Computed values

formula & symmetry & system & functional & remark & result \\
\hline
orthorhombic GeO4Sr2 & No. 70 & O_i center & r2SCAN with HSE06 band edges & - & E_ZPL (hole capture, initial charge -1) 2.70 eV; dFC (hole capture, initial charge state -1) 2.06 eV \\
Pt3Te4(0001) [R-3m] on Ta(111) [Im-3m] & - & - & r2SCAN+rVV10 & - & work per unit area to separate the interface into two free surfaces 2.30 J/m2; shortest distance across the interface 2.68 Å; V_CPD 0.860 eV \\
Ga2Si4O11 & P1 & - & r2SCAN+rVV10 & - & modulus of rigidity 33 GPa; modulus of elasticity in tension 81 GPa \\
β-CuNa2O7P2 & - & - & r²SCAN & - & Na-projected ⟨ωph⟩ 197 1/cm; Cu-projected ⟨ωph⟩ 209 1/cm; P-projected ⟨ωph⟩ 637 1/cm; O-projected ⟨ωph⟩ 518 1/cm \\
tetragonal AgPSe4Tl2 & No. 82 & - & r2SCAN+rVV10 & - & valence-band hole effective mass within the ab plane 0.40 m_0; mh* (∥ c) 2.7 m_0 \\
cubic Ag3Te4Zr & No. 215 & - & r2SCAN+rVV10 & - & first-step O2 uptake by mass 0.7 % \\
trigonal Al10MoW & No. 149 & - & SG4 & - & electronic density of states near the Fermi level (within about 0.4 eV) 0.183 states/eV per atom \\
Au5GaBi & P4/mmm & - & r²SCAN & - & density of electronic states at εF 0.35 per eV per atom \\
Zr3Hf/a-Al2O3 interface & - & - & r²SCAN & a learned potential made the glass; this method failed a lab check: effective work function on HfO₂ & effective work function of the metal on the dielectric 3.73 eV \\
MgRu2RhIr2 & P4mm & - & r²SCAN & - & bulk elastic modulus 251 GPa \\
Cu2ZrTeSe2 & C2/m & holes & HSE06 + spin-orbit coupling & - & Seebeck coefficient S at T = 900 K and doping concentration 1e+18 cm⁻³ 225 μV K⁻¹; Seebeck coefficient S at T = 900 K and doping concentration 1e+19 cm⁻³ 315 μV K⁻¹; Seebeck coefficient S at T = 900 K and doping concentration 1e+20 cm⁻³ 146 μV K⁻¹ \\
monoclinic BaNp4O12 & No. 12 & - & r2SCAN+U & - & E_above_hull 92 meV per atom; density 7.00 g/cm³ \\
monoclinic Ga2S3 & - & Cl_S center, 4a (0.2, 0.09, 0.63) & r2SCAN with HSE06 band edges & - & no. of unpaired e⁻ (charge +1) 0.00; no. of unpaired e⁻ (charge 0) 1; no. of unpaired e⁻ (charge -1) 0.00 \\
rock-salt PbTe & - & Va_Pb center & r2SCAN+rVV10 with HSE06 band edges & further charges may be stable & ε(2-/2+) − Ev 0.04 eV; Ec − ε(2-/2+) 1.11 eV \\
trigonal CoF6Pt & No. 163 & evaluated at temperature T = 600 K & r2SCAN+U & - & median mean free path of heat-carrying phonons 12 nm; κ-weighted median phonon speed 2.2 km/s; κ-weighted median phonon relaxation time 5.2 ps \\
tetragonal Bi2ClEuO4 & No. 123 & - & r²SCAN & - & ω_max 575 1/cm; phonon band centre 253 1/cm; Debye temperature from the first moment of the phonon density of states 484 K; largest phonon band gap 33 1/cm; vibrational energy at 0 K 47.0 meV per atom; isochoric specific heat capacity (298 K) 0.256 J/g·K \\